First-principles data

1. monoclinic Ca2Cu2Si [C2/c, monoclinic]: r2SCAN+D3(BJ) unit cell volume 380.1 Å³, number of formula units Z 4